Simulation summary

| Formula | Symmetry | System | Method | Remark | Result | experimental value |
|---|---|---|---|---|---|---|
| orthorhombic Ba2YCu3O7 | - | - | r2SCAN+rVV10, Reuss's bound, as under hydrostatic pressure | - | bulk modulus 129 GPa | bulk modulus = 103 GPa (oxygen-deficient O7-δ, high-pressure X-ray diffraction) |
| monolayer MoSe2 on ZrSiTe | - | - | r2SCAN+rVV10 | - | unrelaxed work of separation 0.297 J/m²; spacing 3.558 Å; work function of the contact 4.901 eV; change of vacuum level on adding the sheet 0.056 eV | - |
| YAgOTe | P4/nmm, no. 129 | - | r2SCAN | - | rms displacement at 298 K (Te, c) 0.090 Å; rms displacement at 298 K (Te, perpendicular to c) 0.103 Å | - |
| C7H8CuIN2O2 | P-1, no. 2 | - | r2SCAN+rVV10 | - | shear modulus 7.7 GPa; Young's modulus 20.1 GPa; Poisson ratio 0.30; density 2.55 g/cm³; hydrostatic bulk modulus 14.9 GPa; universal anisotropy index 4.6 | - |
| CsPb2F5 | I4/mmm, no. 139 | - | r2SCAN+rVV10 | - | energy of formation -2.70 eV per atom | - |
| Sc5Ni | C2/m | - | r2SCAN | - | mean Bader basin volume (Sc) 19.4 Å³; mean Bader basin volume (Ni) 29.7 Å³ | - |
| VIr on β-Ga2O3(100) | - | - | r2SCAN | - | interface energy 1.19 J/m² | - |
| In5P3AsSb | Cm | +1.5% biaxial strain in the (001) plane | evGW@r2SCAN | - | theoretical band gap 0.57 eV | - |
| zinc-blende SiGe | F-43m, no. 216 | germanium divacancy, an ordered alloy | HSE06 | v_Ge–v_Ge(-2) can rearrange into a lower defect; a lower state of v_Ge–v_Ge(-2) may be missing; shallow levels aren't counted | lowest stable charge -2 e | - |
| Mg3Fe4V6O24 | P-1, no. 2 | - | r2SCAN+U | - | elastic constant (C24) -0.2 GPa; elastic constant (C25) -7.7 GPa; elastic constant (C26) 2.4 GPa; elastic constant (C34) -1.0 GPa; elastic constant (C35) -10.6 GPa; elastic constant (C36) 1.6 GPa | - |
| BiSc3(BO3)4 | R32, no. 155 | mobile holes (h⁺) | r2SCAN + SOC | - | Seebeck coefficient at 300 K (doping 1e+18 per cm³) 689 μV/K; Seebeck coefficient at 300 K (doping 1e+19 per cm³) 491 μV/K; Seebeck coefficient at 300 K (doping 1e+20 per cm³) 294 μV/K; Seebeck coefficient at 300 K (doping 1e+21 per cm³) 116 μV/K | - |
| Mg8IrPd2 | Immm | - | r2SCAN | - | field gradient Vzz (Pd) 1.42 ×10²¹ V/m²; field gradient's asymmetry (Pd) 0.91; quadrupole coupling size (Pd) 22.7 MHz; highest NQR line (Pd) 6.10 MHz | - |